First-principles data

DFT-r2SCAN run on ScPS in Pnma finished: volume of the unit cell (12 atoms) = 201.8 Å³